With RPBE, we obtain for hcp Ho (remark: 4f moments left out) a Ho spin magnetic moment m$_{s}$ of 0.00 μ_B. Measurements on it find an ordered moment of 9.7 μB (for Ho, approximate, conical structure, neutron diffraction).